According to HSE06+SOC, electrons in Mg3HgS4 in Pmn21 has a (PF/τ)_max (300 K) of 2.1 ×10¹⁰ W/(m K² s), a (PF/τ)_max (600 K) of 5.8 ×10¹⁰ W/(m K² s) and a (PF/τ)_max (900 K) of 10 ×10¹⁰ W/(m K² s).
At the r²SCAN+rVV10 level, the (011) surface of C7H3AgN2O6 in P21/c (ending in O (out of CO2) over O (out of C3O2), N, O, CH, H, CON, C, H, C3O (out of C3O2), CO (out of CO2) and CNH) shows an ESS − EV (filled surface states) of 0.14 eV and an average surface stress (fxx + fyy)/2 (positive in tension) of 0.3 N/m.
According to r²SCAN+SOC, tetragonal Ca₂LiNS in P4/mmm has a r2SCAN band gap with spin-orbit coupling of 1.38 eV.
At the r²SCAN+rVV10 level, CsRb2CrF6 in Fm-3m shows a highest spin moment of any atom of 2.540 μ_B.
At the DD-RSH-CAM level, a F dopant on an O site in cubic Li₂Mg₂NO₉P₃ in P2₁3 (site 12b at 0.01 0.89 0.21) shows a (-/+) defect level above the top of the valence band of 6.29 eV and a (-/+) defect level below the bottom of the conduction band of 3.86 eV.
According to r2SCAN meta-GGA, orthorhombic Ga₄PtRu₃ in Pmmm has an imaginary dielectric function ε2 (interband only) at 3 eV of 13 and an imaginary dielectric function ε2 (interband only) at 5 eV of 6.8.
At the r²SCAN+U level, orthorhombic FeMnO₆Ru in Pmn2₁ shows a bulk modulus K of 201 GPa.
According to r2SCAN meta-GGA, hexagonal Ga₃Mg₃Rh₂Ru in P6̄2m has a magnesium electric field gradient (Vzz) of -0.87 ×10²¹ V/m², a Mg-site field-gradient asymmetry parameter of 0.32, a magnitude of CQ(Mg) of 4.20 MHz, a highest-frequency Mg NQR line of 1.24 MHz, a ruthenium electric field gradient (Vzz) of -5.35 ×10²¹ V/m² and a Ru-site field-gradient asymmetry parameter of 0.00.